Mn3O2F4 [P42/mnm] / r²SCAN+U / gap slope with pressure: -47.7 meV/GPa / calculated gap slope with log volume: 4.68 eV / calculated least direct gap slope with log volume: 4.70 eV / log moment slope with log volume: 0.12 / hydrostatic bulk modulus: 98.2 GPa
rubidium telluride RbTe [P-62m], under an applied pressure of 0.5 GPa / hybrid DFT (HSE06) / lattice constant a: 9.945 Å / lattice constant c: 6.526 Å / density: 3.797 g/cm³ / mean distance to the nearest neighbour: 3.237 Å / shortest distance from Rb to its first shell of neighbours: 3.660 Å / longest distance from Rb to its first shell of neighbours: 3.751 Å
intermetallic Y2Fe2Al [P4/mbm] / DFT (r2SCAN) / plasma frequency: 3.61 eV / rms Fermi velocity: 4.02 ×10⁵ m/s / resistivity times mean free path: 16.8 ×10⁻¹⁶ Ω m² / lowest plasma frequency: 3.39 eV / highest plasma frequency: 4.01 eV / resistivity times mean free path along best axis: 13.5 ×10⁻¹⁶ Ω m²
(100) KNi2Sb2P2 surface [Immm], slab thickness = 12.6 Å / DFT-LDA (remark: doubtful: it includes the strain energy of another functional's geometry) / surface energy: 0.95 J/m²
strontium aluminum phosphide Sr3AlP3 [Cmce], evaluated at temperature T = 300 K / r²SCAN+rVV10 / frequency below which heat is carried (50%): 38 cm-1 / frequency below which heat is carried (90%): 90 cm-1
In2ZnHfN4 [Pm] / DFT (PBEsol) / electron effective mass: 0.16 electron masses
rhombohedral neodymium aluminium borate / DFT (r2SCAN) (remark: signs depend on the cell's orientation) / Pockels coefficient (r11): 1.45 pm/V / Pockels coefficient (r41): 0.09 pm/V
PTeS3 [P2_1/c] / hybrid DFT (HSE06) / calculated least direct gap: 1.87 eV / calculated band gap with spin-orbit coupling: 1.81 eV / calculated least direct gap with spin-orbit coupling: 1.89 eV
thallium lead neptunium bromide TlPbNpBr6 [P-31c] / r²SCAN+U / mean Bader charge (Tl): 0.75 e / mean Bader charge (Pb): 1.23 e / mean Bader charge (Np): 2.00 e / mean Bader charge (Br): -0.66 e
Mo3S5Se [R3] / r²SCAN+SOC / electron effective mass: 0.75 electron masses
C7H11NO7 [P21] / r²SCAN+rVV10 / elastic constant (C46): 1.4 GPa
scandium indium aluminum nitride Sc3InAl2N6 [Amm2] / hybrid DFT (HSE06) / calculated smallest direct gap: 1.880 eV
intermetallic Ti5VIr6 [Immm] / DFT (r2SCAN) / shear modulus: 109 GPa / Young's modulus: 285 GPa
Pd3Te2 [R32] / DFT (r2SCAN) / shear modulus: 33 GPa / Young's modulus: 88 GPa
glassy 42.9TiO2·38.1HfO2·19Nb2O5 / r²SCAN with HSE06's shift (remark: a learned potential made the glass) / calculated Tauc gap: 4.271 eV / refractive index at 633 nm: 2.195
Mg2InSbO6 [R3] / hybrid DFT (HSE06) / calculated band gap: 4.06 eV
rubidium thallium aluminum fluoride RbTl2Al3F12 [R-3m] / DFT (r2SCAN) / energy above hull: 14 meV/atom / cohesive energy: 4.84 eV/atom / density: 5.08 g/cm³ / formation energy with spin-orbit coupling: -3.357 eV/atom
strontium bismuth sulfide Sr4BiS2 [Cmcm] / r²SCAN+rVV10 shifted to the HSE06 gap / calculated onset above band gap: 0.25 eV / onset of direct absorption at 10 per μm: 1.29 eV / direct absorption at 589 nm: 9.4 per μm / efficiency of an ideal solar cell 0.5 μm thick by direct absorption: 18.1 %
15R-carborundum, V_Si, position 3a, x/a = 0, y/b = 0, z/c = 0.27 / r²SCAN with HSE06 band edges / zero phonon line (electron capture at charge +2): 1.47 eV / relaxation energy (electron capture at charge +2): 0.35 eV / mean phonon energy (electron capture at charge +2): 92 meV / lower bound on the Huang Rhys factor (electron capture at charge +2): 3.8 / classical barrier to nonradiative capture (electron capture at charge +2): 0.88 eV / emission peak if radiative (electron capture at charge +2): 1.11 eV
barium copper chromium selenide BaCuCrSe3 [P2_1/m], evaluated at temperature T = 300 K / DFT (r2SCAN) / cubic forces at classical thermal displacements percent of harmonic: 20 / four phonon percent of heat carrying phonons scattering: 7 / tunnelling percent of conductivity: 6
intermetallic La3Co3Bi [P2_1/m] / DFT (r2SCAN) / sizes of spin moments (with spin-orbit coupling, La): 0.16 μB / sizes of spin moments (with spin-orbit coupling, Co): 1.71 μB
NbW5 [C2/m] / DFT-LDA / calculated band gap: 0.00 eV
cesium thallium telluride CsTlTe2 [I4/mcm] / r²SCAN+rVV10 / electron effective mass: 0.28 electron masses
glassy Ge46Te54 / r²SCAN+rVV10 (remark: a learned potential made the glass) / density: 5.59 g/cm³
C13H24OS2 [P2_1] / r²SCAN+rVV10 / electron density of states mass: 5.4 m_e / effective density of conduction states at 300 K: 3.2e+20 per cm³ / distance to the next conduction band: 0.00 eV / hole mass: 25 m_e / hole density of states mass: 10 m_e / effective density of valence states at 300 K: 8.2e+20 per cm³
Pd6Ge2As [P-62m] / DFT (r2SCAN) / quadrupole coupling size (As): 9.37 MHz / highest NQR line (As): 4.69 MHz
C3I3N3 [R-3c] / MGGAC / calculated band gap: 3.17 eV
BiTeO4 [C2], electrons in the conduction band / HSE06 + spin-orbit coupling / highest power factor over relaxation time (with a coefficient of at least 100 microvolt per K, 300 K): 6.5 ×10¹⁰ W/(m K² s)
intermetallic CaPtAgGa2 [P4/nmm] / DFT (r2SCAN) / interband ε2 (3 eV): 4.7 / interband ε2 (5 eV): 6.2
ScW2Mo8 [C2/m] / DFT (r2SCAN) / elastic constant (C46): -1.2 GPa
cubic scandium sesquioxide [Ia-3], XPS Sc 2p signal, reference: scandium, in space group 194 / DFT (r2SCAN) / binding energy from the valence band top: 398.38 eV / binding energy shift: 0.08 eV / initial state part of the shift: -2.62 eV / screening part of the shift: 2.69 eV
CrFeNi3 [C2/m] / DFT (r2SCAN) / plasma frequency: 2.46 eV / rms Fermi velocity: 1.76 ×10⁵ m/s / resistivity times mean free path: 16.8 ×10⁻¹⁶ Ω m² / lowest plasma frequency: 1.46 eV / highest plasma frequency: 2.87 eV / resistivity times mean free path along best axis: 12.1 ×10⁻¹⁶ Ω m²